[r²SCAN with HSE06 band edges] scandium orthotantalate (space group Pnc2), F-for-O substitution, Wyckoff 4c, x = 0.19, y = 0.21, z = 0.29, in the chemical potential limit that most favors the defect (remark: further charges may be stable): defect formation energy ΔHD,q (q = +1, EF = EV) = -3.83 eV, defect formation energy ΔHD,q (q = 0, EF = EV) = 0.85 eV
[r²SCAN+rVV10 with HSE06 band edges] AlGaSb2 (space group R3m), O-for-Sb substitution, under growth conditions most conducive to the defect, on the 3a site at (0, 0, 0.12) (remark: further charges may be stable): defect formation energy ΔHD,q (q = +1, EF = EV) = 2.80 eV, defect formation energy ΔHD,q (q = 0, EF = EV) = 3.36 eV, defect formation energy ΔHD,q (q = -1, EF = EV) = 3.77 eV, defect formation energy ΔHD,q (q = -2, EF = EV) = 5.29 eV, defect formation energy ΔHD,q (q = -3, EF = EV) = 6.68 eV
[r²SCAN with HSE06 band edges] TiHf7O16 (space group P1), F-for-O substitution, under growth conditions most conducive to the defect, on the 1a site at (0.35, 0.71, 0.39) (remark: further charges may be stable): defect formation energy ΔHD,q (q = +1, EF = EV) = -3.34 eV
[r²SCAN+rVV10 with HSE06 band edges] BiCa2F (space group P2_1/c), C-for-Bi substitution, in the growth regime where the defect forms most readily (remark: further charges may be stable): defect formation energy ΔHD,q (q = +3, EF = EV) = 4.13 eV, defect formation energy ΔHD,q (q = +2, EF = EV) = 3.92 eV, defect formation energy ΔHD,q (q = +1, EF = EV) = 4.09 eV, defect formation energy ΔHD,q (q = 0, EF = EV) = 3.37 eV, defect formation energy ΔHD,q (q = -1, EF = EV) = 3.84 eV
[r²SCAN with HSE06 band edges] Ta3NaO8 (space group Ibam), Na antisite on the Ta site, 8j site at (0.24, 0.26, 0), most favorable growth conditions for the defect: defect formation energy ΔHD,q (q = -4, EF = EV) = 13.66 eV
[r²SCAN+rVV10 with HSE06 band edges] Cu2SiTe3 (space group Cc), N-for-Te substitution, under growth conditions most conducive to the defect, on the 4a site at (0.38, 0.08, 0.13): defect formation energy ΔHD,q (q = 0, EF = EV) = 3.12 eV, defect formation energy ΔHD,q (q = -1, EF = EV) = 3.15 eV
[r²SCAN with HSE06 band edges] Ba3(VO)2(PO4)4 (space group P-1), O vacancy, site 2i at 0.47 0.02 0.19, in equilibrium with the phases into which the crystal would decompose (remark: further charges may be stable): defect formation energy ΔHD,q (q = +2, EF = EV) = -2.78 eV, defect formation energy ΔHD,q (q = +1, EF = EV) = -1.08 eV
[r²SCAN with HSE06 band edges] zinc-blende carborundum, Ni interstitial, in the growth regime where the defect forms most readily (remark: further charges may be stable): defect formation energy ΔHD,q (q = +2, EF = EV) = 3.33 eV, defect formation energy ΔHD,q (q = +1, EF = EV) = 3.51 eV, defect formation energy ΔHD,q (q = 0, EF = EV) = 4.20 eV
[r²SCAN with HSE06 band edges] Li2B6O9F2 (space group Cc), F self-interstitial, in the growth regime where the defect forms most readily: defect formation energy ΔHD,q (q = 0, EF = EV) = 2.31 eV, defect formation energy ΔHD,q (q = -1, EF = EV) = 4.39 eV
[r²SCAN with HSE06 band edges] AlMg2CuSe4 (space group I-42m), Cu antisite on the Mg site, in the growth regime where the defect forms most readily (remark: further charges may be stable): defect formation energy ΔHD,q (q = 0, EF = EV) = 0.30 eV, defect formation energy ΔHD,q (q = -1, EF = EV) = 1.46 eV
[r²SCAN with HSE06 band edges] Al6C3N2 (space group R-3m), Si-for-Al substitution, Wyckoff 6c, x = 0, y = 0, z = 0.19, in the chemical potential limit that most favors the defect (remark: further charges may be stable; Its formation energy is below zero at every Fermi level, so either the crystal takes up this defect in bulk, or a competing phase that would limit it isn't listed): defect formation energy ΔHD,q (q = +1, EF = EV) = -1.32 eV
[r²SCAN+rVV10 with HSE06 band edges] AlIn2Sb3 (space group I-4m2), Si-for-Al substitution, in the growth regime where the defect forms most readily: defect formation energy ΔHD,q (q = +1, EF = EV) = 0.42 eV, defect formation energy ΔHD,q (q = 0, EF = EV) = 1.34 eV, defect formation energy ΔHD,q (q = -1, EF = EV) = 2.48 eV, defect formation energy ΔHD,q (q = -2, EF = EV) = 4.17 eV